DFT results

According to MGGAC, a neutral N vacancy (site 6 of 8) in Ge3Si3N8 [Cc] (28-atom cell) has a theoretical width of the largest electronic gap close to EF of 1.810 eV and a theoretical electronic gap between occupied and empty levels of 1.150 eV. According to HSE06, Fr2LiMoI6 [#225] has a highest Mo on-site moment magnitude within atom-centered spheres of 2.43 Bohr magnetons.